{"formula": "Ti4N3 (titanium nitride)", "sg": "Cmmm", "xc": "rMS-RPBEl", "mean density of states in a window of roughly ±0.2 eV centred on EF [states/eV per atom]": 0.509}
{"formula": "ZnHfSb", "sg": "P4/nmm", "xc": "HSE06 hybrid DFT", "mean density of states in a window of roughly ±0.2 eV centred on EF [states/eV per atom]": 0.350}
{"formula": "Ga2Al2N3Sb", "sg": "Cmm2", "xc": "optB86b-vdW", "mean density of states in a window of roughly ±0.2 eV centred on EF [states/eV per atom]": 0.325}
{"formula": "Ag-In compound Ag5In4", "sg": "P-1", "xc": "optPBE-vdW", "mean density of states in a window of roughly ±0.2 eV centred on EF [states/eV per atom]": 0.324}
{"formula": "Sc3TiSn2N2 (scandium titanium tin nitride)", "sg": "P3m1", "case": "(0001)-plane biaxial strain: +0.8%", "xc": "HSE06 hybrid DFT", "mean density of states in a window of roughly ±0.2 eV centred on EF [states/eV per atom]": 0.320, "energy relative to the unstrained structure [meV per atom]": 1.890, "mean in-plane stress σ∥ (positive = tensile) [GPa]": 2.300}
{"formula": "CuPdSn2S6 (copper palladium tin sulfide)", "sg": "Cm", "xc": "BEEF-vdW", "mean density of states in a window of roughly ±0.2 eV centred on EF [states/eV per atom]": 0.228, "spin polarization P close to the Fermi level [%]": -42.77, "maximum site-projected spin moment [μ_B]": 0.247}
{"formula": "SrMgRh2Ge2 (strontium magnesium rhodium germanide)", "sg": "P-3m1", "xc": "HSE06 hybrid DFT", "mean density of states in a window of roughly ±0.2 eV centred on EF [states/eV per atom]": 0.473}
{"formula": "Fe3Sn2Ge", "sg": "P6/mmm", "case": "spins up-up-down", "xc": "r2SCAN+SOC", "remark": "doubtful", "mean density of states in a window of roughly ±0.2 eV centred on EF [states/eV per atom]": 0.873, "energy relative to the FM-initialized state [meV per Fe atom]": 339.0}
{"formula": "TaCuZn2", "sg": "P4mm", "xc": "mBEEF", "mean density of states in a window of roughly ±0.2 eV centred on EF [states/eV per atom]": 0.391, "avg. Fermi velocity vF [10⁵ m/s]": 6.697}
{"formula": "SrHgIn2Ge (strontium mercury indium germanide)", "sg": "I4mm", "case": "(110)-plane biaxial strain: -1.6%", "xc": "HSE06 hybrid DFT", "mean density of states in a window of roughly ±0.2 eV centred on EF [states/eV per atom]": 0.222, "energy relative to the unstrained structure [meV per atom]": 2.615, "mean in-plane stress σ∥ (positive = tensile) [GPa]": -0.943}
{"formula": "Y3CuSi2Al3", "sg": "P-62m", "xc": "SCAN", "mean density of states in a window of roughly ±0.2 eV centred on EF [states/eV per atom]": 0.450}
{"formula": "Y3CoAl3Sn2", "sg": "P-62m", "xc": "optB88-vdW", "mean density of states in a window of roughly ±0.2 eV centred on EF [states/eV per atom]": 0.382}
{"formula": "Pt5Zn3", "sg": "Cmmm", "case": "+2% uniaxial strain along [001]", "xc": "TM", "mean density of states in a window of roughly ±0.2 eV centred on EF [states/eV per atom]": 0.520}
{"formula": "Y3Ru2Cd", "sg": "P4/mmm", "xc": "GAM", "mean density of states in a window of roughly ±0.2 eV centred on EF [states/eV per atom]": 0.714}
{"formula": "AgCuInTe3 (silver copper indium telluride)", "sg": "Cm", "xc": "HSE06 hybrid DFT", "mean density of states in a window of roughly ±0.2 eV centred on EF [states/eV per atom]": 0.381}
{"formula": "Ti-Co-Au compound Ti3Co2Au3", "sg": "P-62m", "xc": "HSE06 hybrid DFT", "mean density of states in a window of roughly ±0.2 eV centred on EF [states/eV per atom]": 0.444}
{"formula": "Nb-Au-Co compound NbAu2Co", "sg": "P4/mmm", "case": "at the lattice parameters of NbIr2Co", "xc": "SCAN+rVV10", "mean density of states in a window of roughly ±0.2 eV centred on EF [states/eV per atom]": 0.928, "avg. Fermi velocity vF [10⁵ m/s]": 2.892, "spin polarization P close to the Fermi level [%]": 48.38, "maximum site-projected spin moment [μ_B]": 1.683}
{"formula": "Hf-V-Mn compound Hf2V3Mn", "sg": "R-3m", "xc": "SCAN", "mean density of states in a window of roughly ±0.2 eV centred on EF [states/eV per atom]": 1.114}
{"formula": "Ti-Rh-Co-Zn compound TiRhCoZn", "sg": "F-43m", "xc": "EV93", "mean density of states in a window of roughly ±0.2 eV centred on EF [states/eV per atom]": 0.188, "avg. Fermi velocity vF [10⁵ m/s]": 3.760}
{"formula": "V5Mo2", "case": "(100) film, about 9 Å thick ({332} on the underlying cubic axes), with Nb for the outermost V", "xc": "HISS", "mean density of states in a window of roughly ±0.2 eV centred on EF [states/eV per atom]": 0.602}
{"formula": "Ni-In-Ag compound NiIn4Ag", "sg": "P4/mmm", "case": "(001)-plane biaxial strain: +1%", "xc": "r2SCAN-L", "mean density of states in a window of roughly ±0.2 eV centred on EF [states/eV per atom]": 0.416}
{"formula": "V2AlN", "sg": "P63/mmc", "case": "(11-20) surface, 5.7 Å film", "xc": "r2SCAN+D3(BJ)", "mean density of states in a window of roughly ±0.2 eV centred on EF [states/eV per atom]": 0.847}
{"formula": "Cu3Au-type PdCu3", "case": "uniaxial strain ∥ [110]: -1.5%", "xc": "DFT (PBEsol)", "remark": "doubtful: the k-mesh, or the interpolation on it, may be too coarse", "mean density of states in a window of roughly ±0.2 eV centred on EF [states/eV per atom]": 0.374, "avg. Fermi velocity vF [10⁵ m/s]": 6.944}
{"formula": "NiAs-type PtSb", "xc": "AM05", "mean density of states in a window of roughly ±0.2 eV centred on EF [states/eV per atom]": 0.450, "avg. Fermi velocity vF [10⁵ m/s]": 7.687}